LaFeGe [#129] was studied in r²SCAN, where its net moment per formula unit equals 0.00 μB.
Within r²SCAN, LiLuNi2Zn2 [#65] is found to have a net moment of 0.00 μB per formula unit.